r2SCAN+rVV10 gives triclinic C6H15BaO13P3 (space group P-1) an elastic constant (C11) of 39.4 GPa, an elastic constant (C12) of 24.3 GPa, an elastic constant (C13) of 18.8 GPa, an elastic constant (C22) of 61.9 GPa, an elastic constant (C23) of 25.5 GPa and an elastic constant (C33) of 37.9 GPa.

DFT (r2SCAN) gives the (0001) surface plane of rhombohedral B6C (space group R-3m) (outermost layer 3 B, subsurface C) a surface energy of 3.00 J/m².

HSEsol gives a two-dimensional (2D) nanosheet of orthorhombic ordered ZrS0.5Se1.5 (space group Pmn21) (2 ML) (remark: doubtful) a surface electron affinity of 5.12 eV.

DFT (r2SCAN) gives recoil-free γ-ray resonance absorption by neptunium-237 in rhombohedral NpMg2CaO6 (space group R3) an isomer shift against NpAl2 (Np) of -63 mm/s.